formula & space group & system & functional & result \\
\hline
PbSnCs$_{4}$Sb$_{4}$ & I222, orthorhombic & - & LDA & energy of formation -0.4 eV per atom \\
Nb$_{3}$Sn(111) [Pm$\bar{3}$n] grown on NaTmS$_{2}$(0001) [R$\bar{3}$m] & - & - & r2SCAN+rVV10 & shortest distance across 2.71 Å; interface dipole 2.96 eV \\
Au$_{4}$Ag$_{2}$Sr$_{3}$ & C2/m, monoclinic & - & r²SCAN & states at the Fermi level 0.31 per eV per atom \\
AgTeO$_{4}$ & Pca2$_{1}$, orthorhombic & - & HSE06 & computed least direct gap 1.91 eV \\
TmFeO3 & Pnma & at 600 K & r2SCAN+U & frequency below which heat is carried (50%) 60 cm-1; frequency below which heat is carried (90%) 289 cm-1 \\
AlIn$_{4}$N$_{5}$ & Imm2, orthorhombic & - & PBEsol & energy of formation -0.2 eV per atom \\
Ti$_{3}$Se$_{5}$Te & P3m1, trigonal & on the lattice of Zr3Se5Te & rVV10 & lowest optical phonon at the zone centre (negative if imaginary) -63.84 cm⁻¹ \\
In$_{2}$ScY$_{2}$ & Immm, orthorhombic & - & r²SCAN & field gradient Vzz (In) 8.42 ×10²¹ V/m²; field gradient's asymmetry (In) 0.99; quadrupole coupling size (In) 157 MHz; highest NQR line (In) 24.0 MHz \\